Calculated properties

InGa$_{2}$Al$_{3}$Sb$_{6}$ (No. 156); hybrid DFT (HSE06); cell volume V (12 atoms) 361.0 Å³
CoNi3Se4 (P-43m); r2SCAN+rVV10; cell volume V 145.4 Å³; number of atoms in the cell 8; volume per atom 18.18 Å³
Ta3V (Fm-3m); DFT-PBEsol; cell volume V (Z = 4) 265.0 Å³
CaPtP$_{6}$ (No. 12); DFT-PBEsol; cell volume V (Z = 2) 315.3 Å³; volume per atom 19.70 Å³
TiAg (No. 221); DFT (r2SCAN); cell volume V 34.91 Å³; number of formula units Z 1
Hg3ZrTe2Cl6 (P21/c); r2SCAN+rVV10; cell volume V (Z = 2) 697.4 Å³; volume per atom 29.06 Å³
NaO (P-62m); DFT-PBEsol; cell volume V (12 atoms) 147.3 Å³; volume per atom 12.28 Å³
Tl$_{4}$PbI$_{6}$ (No. 55); MACE-MPA-0 (machine-learned potential); cell volume V (22 atoms) 944.9 Å³